{"compound": "ordered Al0.5Ga1.5CO", "space_group": "Fmm2", "method": "AM05", "frequency of the highest optical mode at Γ in the computed cell [1/cm]": 766.1, "formation energy referenced to the P-4m2 phases of Al2CO and Ga2CO [meV/atom]": -9.092}